{"formula": "trigonal WMo3Se4S4", "sg": "P3m1", "xc": "r²SCAN+rVV10", "G-modulus [GPa]": 38.4, "E [GPa]": 93.3, "Poisson's ratio (μ)": 0.22, "calculated density [g/cm³]": 6.56, "bulk modulus B [GPa]": 40.0, "universal anisotropy index (5G_V/GR + KV/KR − 6)": 4.8}
{"formula": "triclinic FeRh15O24", "sg": "P1", "xc": "r²SCAN+U", "G-modulus [GPa]": 113, "E [GPa]": 295}
{"formula": "orthorhombic Hf2PdGa", "sg": "Amm2", "xc": "DFT (r2SCAN)", "G-modulus [GPa]": 57.3, "E [GPa]": 152, "Poisson's ratio (μ)": 0.33, "calculated density [g/cm³]": 12, "bulk modulus B [GPa]": 143, "universal anisotropy index (5G_V/GR + KV/KR − 6)": 1.0}
{"formula": "Hg2P2O7·2H2O", "sg": "P-1", "xc": "DFT (r2SCAN)", "G-modulus [GPa]": 18.9, "E [GPa]": 49.3, "Poisson's ratio (μ)": 0.30, "calculated density [g/cm³]": 5.34, "bulk modulus B [GPa]": 38.5, "universal anisotropy index (5G_V/GR + KV/KR − 6)": 0.80}
{"formula": "monoclinic Y2Au4Zn", "sg": "C2/m", "xc": "DFT (r2SCAN)", "G-modulus [GPa]": 23.1, "E [GPa]": 64.5, "Poisson's ratio (μ)": 0.40, "calculated density [g/cm³]": 11.8, "bulk modulus B [GPa]": 103, "universal anisotropy index (5G_V/GR + KV/KR − 6)": 5.1}
{"formula": "orthorhombic RhPt2Cu", "sg": "Cmmm", "xc": "DFT (r2SCAN)", "G-modulus [GPa]": 106, "E [GPa]": 279, "Poisson's ratio (μ)": 0.31, "calculated density [g/cm³]": 16.5, "bulk modulus B [GPa]": 249, "universal anisotropy index (5G_V/GR + KV/KR − 6)": 0.46}
{"formula": "monoclinic UMoO6", "sg": "P2_1/c", "xc": "r²SCAN+rVV10", "G-modulus [GPa]": 23, "E [GPa]": 54}
{"formula": "orthorhombic RbCu2TaTe4", "sg": "Ama2", "xc": "r²SCAN+rVV10", "G-modulus [GPa]": 9.2, "E [GPa]": 24.5, "Poisson's ratio (μ)": 0.33, "calculated density [g/cm³]": 6.08, "bulk modulus B [GPa]": 22.8, "universal anisotropy index (5G_V/GR + KV/KR − 6)": 5.6}
{"formula": "tetragonal LaAuO", "sg": "P4/nmm", "xc": "DFT (r2SCAN)", "G-modulus [GPa]": 15, "E [GPa]": 43}
{"formula": "orthorhombic SmNiGe2", "sg": "Cmcm", "xc": "DFT (r2SCAN)", "G-modulus [GPa]": 52.4, "E [GPa]": 135, "Poisson's ratio (μ)": 0.29, "calculated density [g/cm³]": 8.13, "bulk modulus B [GPa]": 108, "universal anisotropy index (5G_V/GR + KV/KR − 6)": 0.27}
{"formula": "orthorhombic Sr5NbN4F2", "sg": "Amm2", "xc": "DFT (r2SCAN)", "G-modulus [GPa]": 28.7, "E [GPa]": 75.4, "Poisson's ratio (μ)": 0.31, "calculated density [g/cm³]": 4.58, "bulk modulus B [GPa]": 66.4, "universal anisotropy index (5G_V/GR + KV/KR − 6)": 0.60}
{"formula": "tetragonal MoFe4", "sg": "I4/m", "xc": "DFT (r2SCAN)", "G-modulus [GPa]": 86.7, "E [GPa]": 227, "Poisson's ratio (μ)": 0.31, "calculated density [g/cm³]": 8.58, "bulk modulus B [GPa]": 198, "universal anisotropy index (5G_V/GR + KV/KR − 6)": 0.30}
{"formula": "orthorhombic Ba2Ag2Sn", "sg": "Immm", "xc": "DFT (r2SCAN)", "G-modulus [GPa]": 17, "E [GPa]": 45}
{"formula": "triclinic Zn3V2O8", "sg": "P-1", "xc": "r²SCAN+U", "G-modulus [GPa]": 31, "E [GPa]": 82}
{"formula": "tetragonal PdAg5Au4", "sg": "P4/mmm", "xc": "DFT (r2SCAN)", "G-modulus [GPa]": 30.3, "E [GPa]": 84.3, "Poisson's ratio (μ)": 0.39, "calculated density [g/cm³]": 13.9, "bulk modulus B [GPa]": 130, "universal anisotropy index (5G_V/GR + KV/KR − 6)": 1.0}
{"formula": "tetragonal TiTa4Mo5", "sg": "P4/mmm", "xc": "DFT (r2SCAN)", "G-modulus [GPa]": 56.9, "E [GPa]": 158, "Poisson's ratio (μ)": 0.38, "calculated density [g/cm³]": 12.6, "bulk modulus B [GPa]": 227, "universal anisotropy index (5G_V/GR + KV/KR − 6)": 0.80}